DFT results

r2SCAN meta-GGA predicts that MnNi4Au in F-43m has a second-order elastic constant C11 of 271 GPa, a second-order elastic constant C12 of 131 GPa and a second-order elastic constant C44 of 90.3 GPa.
r2SCAN meta-GGA predicts that Li2TiF6 in P42/mnm has a formation energy relative to the convex hull of 0.0 meV/atom, a crystal binding energy relative to isolated atoms of 4.96 eV/atom and a ρ of 3.08 g/cm³.
r2SCAN+U gives NaLiWCl6 in P-31c a largest sphere-integrated spin magnetic moment of 1.28 μ_B.
r2SCAN+rVV10 gives amorphous Ga–Sn–Zn–O (17.5 at.% Ga, 13.6 at.% Sn, 7.8 at.% Zn and 61.2 at.% O) (remark: a learned potential made the glass; this method failed its lab check; its conductivities tend to be low) an Allen–Feldman thermal conductivity κAF at T = 600 K of 1.02 W m-1 K-1.
r2SCAN with HSE06 band edges gives the K_Ba defect in high-temperature BaSiO3 (in the growth environment that most promotes this defect) (remark: further charges may be stable) a formation energy with the Fermi level at midgap of -0.28 eV.
r2SCAN+rVV10 gives Sr3P2F in C2/c a P 3p PDOS per atom integrated over occupied states of 4.7, a mean energy of the filled phosphorus 3p states measured from the valence band edge of -1.17 eV, a F 2p PDOS per atom integrated over occupied states of 5.8 and a mean energy of the filled fluorine 2p states measured from the valence band edge of -6.08 eV.
r2SCAN meta-GGA predicts that La2RhAg in R3m has a mean Bader atomic volume of lanthanum of 24.9 Å^3, a mean Bader atomic volume of rhodium of 29.9 Å^3 and a mean Bader atomic volume of silver of 34.9 Å^3.
r2SCAN meta-GGA predicts that Ba4Pt2ZnCuSb4 in Imm2 has a distance from Sb to its farthest first-shell neighbor of 2.712 Å.
r2SCAN meta-GGA gives BaLa5Zn6 in Cmmm a shear modulus of elasticity of 24.3 GPa, a Young's modulus (Y) of 61.4 GPa, a lateral contraction ratio ν of 0.26, a ρ of 6.19 g/cm³, a bulk modulus (K) of 43.2 GPa and a universal anisotropic index of 0.47.
r2SCAN meta-GGA predicts that Sc3Ni3Ga in Cmcm has an intraband plasma frequency of 3.20 eV, a vF,rms of 3.11 ×10⁵ m/s, a product of resistivity and mean free path of 16.7 ×10⁻¹⁶ Ω m², a lowest free-carrier plasma energy of 2.17 eV, a largest intraband plasma frequency of 4.55 eV and a ρ0λ along the best axis of 8.92 ×10⁻¹⁶ Ω m².
r2SCAN meta-GGA gives CeNi9Si2 in I41/amd a net magnetic moment μ of 0.00 Bohr magnetons per atom.
r2SCAN meta-GGA predicts that HfZrNi in Ima2 has an interband ε2 at 0.5 eV of 138, an interband ε2 at 0.75 eV of 91, an interband ε2 at 1 eV of 58, an interband ε2 at 1.25 eV of 45, an interband ε2 at 1.5 eV of 31 and an interband ε2 at 2 eV of 22.
r2SCAN+rVV10 predicts that a self-trapped hole in Ga2TeS4 in I4/m (remark: no self-trapped carrier was found) has an energy gain upon self-trapping of 0.00 eV.
r2SCAN meta-GGA predicts that Sr3Ir4Ga2 in C2/m has a colour parameter L* of 72, a CIELAB a* of 2, a color parameter b* of -2 and a C*ab of 2.
DFT (PBEsol) gives MgLa2Pt3Zn4 in C222 an electronic density of states near the Fermi level (within about 0.4 eV) of 0.517 states/eV per atom.
r2SCAN+rVV10 gives Ag3BiTe4 in Pmn21 an Ag 4d PDOS per atom integrated over occupied states of 9.8, a band center ε_4d − EF of occupied Ag states of -4.16 eV, a Bi 6s PDOS per atom integrated over occupied states of 1.8, a band center ε_6s − EF of occupied Bi states of -11.39 eV, a Bi 6p PDOS per atom integrated over occupied states of 2.7 and a Te 5s PDOS per atom integrated over occupied states of 1.8.